r²SCAN shifted to the HSE06 gap run on KGeClF2 in P21/m finished: lowest photon energy with direct absorption coefficient α_dir ≥ 1 μm⁻¹ = 4.71 eV, computed absorption onset energy minus bandgap = 0.04 eV, lowest photon energy with direct absorption coefficient α_dir ≥ 10 μm⁻¹ = 4.75 eV, absorption coefficient at 589 nm from direct transitions = 0.00 per μm, ideal PCE at 0.5 μm absorber thickness (direct transitions only) = 0.0 %
r²SCAN shifted to the HSE06 gap run on La4VOSe6 in P63mc finished: lowest photon energy with direct absorption coefficient α_dir ≥ 1 μm⁻¹ = 3.14 eV, computed absorption onset energy minus bandgap = 0.22 eV, lowest photon energy with direct absorption coefficient α_dir ≥ 10 μm⁻¹ = 3.24 eV, absorption coefficient at 589 nm from direct transitions = 0.00 per μm, ideal PCE at 0.5 μm absorber thickness (direct transitions only) = 3.3 %
r²SCAN shifted to the HSE06 gap run on aluminum phosphate in C2 finished: lowest photon energy with direct absorption coefficient α_dir ≥ 1 μm⁻¹ = 8.97 eV, computed absorption onset energy minus bandgap = 1.53 eV, lowest photon energy with direct absorption coefficient α_dir ≥ 10 μm⁻¹ = 9.53 eV, absorption coefficient at 589 nm from direct transitions = 0.00 per μm, ideal PCE at 0.5 μm absorber thickness (direct transitions only) = 0.0 %
r²SCAN+U shifted to the HSE06 gap run on K3Cr(AsO4)2 in P-3m1 finished: lowest photon energy with direct absorption coefficient α_dir ≥ 1 μm⁻¹ = 4.68 eV, computed absorption onset energy minus bandgap = 0.40 eV, lowest photon energy with direct absorption coefficient α_dir ≥ 10 μm⁻¹ = 4.94 eV, absorption coefficient at 589 nm from direct transitions = 0.00 per μm, ideal PCE at 0.5 μm absorber thickness (direct transitions only) = 0.0 %
r²SCAN shifted to the HSE06 gap run on Cu2Zn(PO4)(OH)3·2H2O in P21/c finished: lowest photon energy with direct absorption coefficient α_dir ≥ 1 μm⁻¹ = 4.61 eV, computed absorption onset energy minus bandgap = 0.40 eV, lowest photon energy with direct absorption coefficient α_dir ≥ 10 μm⁻¹ = 4.89 eV, absorption coefficient at 589 nm from direct transitions = 0.00 per μm, ideal PCE at 0.5 μm absorber thickness (direct transitions only) = 0.0 %
r²SCAN+U shifted to the HSE06 gap run on tetragonal RbCrF3 perovskite finished: lowest photon energy with direct absorption coefficient α_dir ≥ 1 μm⁻¹ = 4.00 eV, computed absorption onset energy minus bandgap = 0.03 eV, lowest photon energy with direct absorption coefficient α_dir ≥ 10 μm⁻¹ = 4.13 eV, absorption coefficient at 589 nm from direct transitions = 0.00 per μm, ideal PCE at 0.5 μm absorber thickness (direct transitions only) = 0.0 %
r²SCAN shifted to the HSE06 gap run on strontium metavanadate in C2/c finished: lowest photon energy with direct absorption coefficient α_dir ≥ 1 μm⁻¹ = 4.85 eV, computed absorption onset energy minus bandgap = 0.06 eV, lowest photon energy with direct absorption coefficient α_dir ≥ 10 μm⁻¹ = 4.98 eV, absorption coefficient at 589 nm from direct transitions = 0.00 per μm, ideal PCE at 0.5 μm absorber thickness (direct transitions only) = 0.0 %
r²SCAN+U shifted to the HSE06 gap run on MgMnSi2O6 in C2/c finished: lowest photon energy with direct absorption coefficient α_dir ≥ 1 μm⁻¹ = 5.72 eV, computed absorption onset energy minus bandgap = 1.18 eV, lowest photon energy with direct absorption coefficient α_dir ≥ 10 μm⁻¹ = 7.65 eV, absorption coefficient at 589 nm from direct transitions = 0.00 per μm, ideal PCE at 0.5 μm absorber thickness (direct transitions only) = 0.0 %
r²SCAN+rVV10 shifted to the HSE06 gap run on Rb2PtBrCl3 in Amm2 finished: lowest photon energy with direct absorption coefficient α_dir ≥ 1 μm⁻¹ = 4.98 eV, computed absorption onset energy minus bandgap = 1.73 eV, lowest photon energy with direct absorption coefficient α_dir ≥ 10 μm⁻¹ = 5.15 eV, absorption coefficient at 589 nm from direct transitions = 0.00 per μm, ideal PCE at 0.5 μm absorber thickness (direct transitions only) = 0.1 %
r²SCAN shifted to the HSE06 gap run on Cs4BaF6 in R-3c finished: lowest photon energy with direct absorption coefficient α_dir ≥ 1 μm⁻¹ = 7.75 eV, computed absorption onset energy minus bandgap = 0.29 eV, lowest photon energy with direct absorption coefficient α_dir ≥ 10 μm⁻¹ = 8.65 eV, absorption coefficient at 589 nm from direct transitions = 0.00 per μm, ideal PCE at 0.5 μm absorber thickness (direct transitions only) = 0.0 %
r²SCAN+rVV10 shifted to the HSE06 gap run on SrGa2Br6 in R3 finished: lowest photon energy with direct absorption coefficient α_dir ≥ 1 μm⁻¹ = 4.23 eV, computed absorption onset energy minus bandgap = 0.04 eV, lowest photon energy with direct absorption coefficient α_dir ≥ 10 μm⁻¹ = 4.41 eV, absorption coefficient at 589 nm from direct transitions = 0.00 per μm, ideal PCE at 0.5 μm absorber thickness (direct transitions only) = 0.0 %
r²SCAN+rVV10 shifted to the HSE06 gap run on Ca5GeBr12 in C2/m finished: lowest photon energy with direct absorption coefficient α_dir ≥ 1 μm⁻¹ = 4.49 eV, computed absorption onset energy minus bandgap = 0.00 eV, lowest photon energy with direct absorption coefficient α_dir ≥ 10 μm⁻¹ = 4.78 eV, absorption coefficient at 589 nm from direct transitions = 0.00 per μm, ideal PCE at 0.5 μm absorber thickness (direct transitions only) = 0.0 %
r²SCAN shifted to the HSE06 gap run on Rb3TiOF5 in I4mm finished: lowest photon energy with direct absorption coefficient α_dir ≥ 1 μm⁻¹ = 6.31 eV, computed absorption onset energy minus bandgap = 0.08 eV, lowest photon energy with direct absorption coefficient α_dir ≥ 10 μm⁻¹ = 7.05 eV, absorption coefficient at 589 nm from direct transitions = 0.00 per μm, ideal PCE at 0.5 μm absorber thickness (direct transitions only) = 0.0 %
r²SCAN shifted to the HSE06 gap + SOC run on NaPbGaF6 in P312 finished: lowest photon energy with direct absorption coefficient α_dir ≥ 1 μm⁻¹ = 5.81 eV, computed absorption onset energy minus bandgap = 0.05 eV, lowest photon energy with direct absorption coefficient α_dir ≥ 10 μm⁻¹ = 6.12 eV, absorption coefficient at 589 nm from direct transitions = 0.00 per μm, ideal PCE at 0.5 μm absorber thickness (direct transitions only) = 0.0 %
r²SCAN shifted to the HSE06 gap run on Ba2SrMoO6 in I4/m finished: lowest photon energy with direct absorption coefficient α_dir ≥ 1 μm⁻¹ = 3.93 eV, computed absorption onset energy minus bandgap = 0.31 eV, lowest photon energy with direct absorption coefficient α_dir ≥ 10 μm⁻¹ = 4.14 eV, absorption coefficient at 589 nm from direct transitions = 0.00 per μm, ideal PCE at 0.5 μm absorber thickness (direct transitions only) = 0.2 %
r²SCAN shifted to the HSE06 gap run on strontium germanate in C2/c finished: lowest photon energy with direct absorption coefficient α_dir ≥ 1 μm⁻¹ = 5.26 eV, computed absorption onset energy minus bandgap = 0.39 eV, lowest photon energy with direct absorption coefficient α_dir ≥ 10 μm⁻¹ = 6.19 eV, absorption coefficient at 589 nm from direct transitions = 0.00 per μm, ideal PCE at 0.5 μm absorber thickness (direct transitions only) = 0.0 %
r²SCAN+rVV10 shifted to the HSE06 gap run on C11H9ClN4O4 in P-1 finished: lowest photon energy with direct absorption coefficient α_dir ≥ 1 μm⁻¹ = 3.49 eV, computed absorption onset energy minus bandgap = 0.19 eV, lowest photon energy with direct absorption coefficient α_dir ≥ 10 μm⁻¹ = 3.54 eV, absorption coefficient at 589 nm from direct transitions = 0.00 per μm, ideal PCE at 0.5 μm absorber thickness (direct transitions only) = 1.4 %
r²SCAN+rVV10 shifted to the HSE06 gap run on Hg2Br3F in C2/m finished: lowest photon energy with direct absorption coefficient α_dir ≥ 1 μm⁻¹ = 3.57 eV, computed absorption onset energy minus bandgap = 0.32 eV, lowest photon energy with direct absorption coefficient α_dir ≥ 10 μm⁻¹ = 4.38 eV, absorption coefficient at 589 nm from direct transitions = 0.00 per μm, ideal PCE at 0.5 μm absorber thickness (direct transitions only) = 0.9 %
r²SCAN shifted to the HSE06 gap run on CaZnNp2O8 in Cmmm finished: lowest photon energy with direct absorption coefficient α_dir ≥ 1 μm⁻¹ = 4.06 eV, computed absorption onset energy minus bandgap = 0.84 eV, lowest photon energy with direct absorption coefficient α_dir ≥ 10 μm⁻¹ = 4.25 eV, absorption coefficient at 589 nm from direct transitions = 0.00 per μm, ideal PCE at 0.5 μm absorber thickness (direct transitions only) = 0.4 %
r²SCAN+rVV10 shifted to the HSE06 gap run on C11H17N5O in P-1 finished: lowest photon energy with direct absorption coefficient α_dir ≥ 1 μm⁻¹ = 6.40 eV, computed absorption onset energy minus bandgap = 0.15 eV, lowest photon energy with direct absorption coefficient α_dir ≥ 10 μm⁻¹ = 6.64 eV, absorption coefficient at 589 nm from direct transitions = 0.00 per μm, ideal PCE at 0.5 μm absorber thickness (direct transitions only) = 0.0 %
r²SCAN shifted to the HSE06 gap run on calcium selenate in P21/c finished: lowest photon energy with direct absorption coefficient α_dir ≥ 1 μm⁻¹ = 6.35 eV, computed absorption onset energy minus bandgap = 0.32 eV, lowest photon energy with direct absorption coefficient α_dir ≥ 10 μm⁻¹ = 6.98 eV, absorption coefficient at 589 nm from direct transitions = 0.00 per μm, ideal PCE at 0.5 μm absorber thickness (direct transitions only) = 0.0 %
r²SCAN shifted to the HSE06 gap run on monoclinic bismuth titanate finished: lowest photon energy with direct absorption coefficient α_dir ≥ 1 μm⁻¹ = 4.16 eV, computed absorption onset energy minus bandgap = 0.33 eV, lowest photon energy with direct absorption coefficient α_dir ≥ 10 μm⁻¹ = 4.55 eV, absorption coefficient at 589 nm from direct transitions = 0.00 per μm, ideal PCE at 0.5 μm absorber thickness (direct transitions only) = 0.0 %
r²SCAN shifted to the HSE06 gap run on Bi2ZnTiO6 in Amm2 finished: lowest photon energy with direct absorption coefficient α_dir ≥ 1 μm⁻¹ = 4.17 eV, computed absorption onset energy minus bandgap = 0.28 eV, lowest photon energy with direct absorption coefficient α_dir ≥ 10 μm⁻¹ = 4.76 eV, absorption coefficient at 589 nm from direct transitions = 0.00 per μm, ideal PCE at 0.5 μm absorber thickness (direct transitions only) = 0.0 %
r²SCAN+U shifted to the HSE06 gap run on K3Ca2VF9 in P-3m1 finished: lowest photon energy with direct absorption coefficient α_dir ≥ 1 μm⁻¹ = 5.71 eV, computed absorption onset energy minus bandgap = 2.81 eV, lowest photon energy with direct absorption coefficient α_dir ≥ 10 μm⁻¹ = 9.31 eV, absorption coefficient at 589 nm from direct transitions = 0.00 per μm, ideal PCE at 0.5 μm absorber thickness (direct transitions only) = 0.0 %